DFT results

## Hf2CrPd (P4/mmm)
r2SCAN results
CIE L*: 77
CIE a*: 1
b*: 4
metric chroma C*_ab: 4

## KCu2TiCl8 (P-1)
r²SCAN+U+rVV10 results
T_ord (mean field): 265 K
Curie-Weiss temperature θ_CW: 233 K
energy span of the magnon dispersion: 531 meV
maximum magnon velocity: 15 km/s

## K2U2TiSe6 (C2/m)
r²SCAN+rVV10 results
magnetization: 0.21 T
spin polarisation at the Fermi level: 100 %

## Li3Sc3RhO8 (R-3m)
r2SCAN results
effective mass of holes in the a–b plane: 2.8 mₑ

## Fr2Zn2Se3 (C2/m)
r²SCAN+rVV10 results
electron occupation of the 3d subshell per zinc atom: 10
VBM-referenced center of mass of the occupied Zn 3d partial DOS: -6.75 eV
electron occupation of the 4p subshell per selenium atom: 5.3
VBM-referenced center of mass of the occupied Se 4p partial DOS: -2.10 eV

## KNa2BiO4 (P2/c)
HSE06 results
calculated bandgap: 2.6 eV

## BaLaCuSe2S (Cmcm)
r²SCAN+rVV10 results
magnitude of e²qQ/h at the La site: 19.8 MHz
highest pure quadrupole resonance frequency of lanthanum: 4.04 MHz
electric field gradient V_zz at Cu: -1.17 ×10²¹ V/m²
quadrupole asymmetry parameter for copper: 0.24
magnitude of e²qQ/h at the Cu site: 6.23 MHz
highest pure quadrupole resonance frequency of copper: 3.15 MHz

## Mg4Zn4TeS7 (F-43m)
r2SCAN results
bulk elastic modulus: 64 GPa